Crystal; Symmetry; Functional; Result
CoPtCu; P3m1; PET-OMat-S (machine-learned potential); "unit-cell volume 39.33 Å³; number of atoms in the cell 3"
tetragonal Au1 Pt9 Ti2; P4/mmm, #123; r2SCAN meta-GGA; unit-cell volume (12 atoms) 183.7 Å³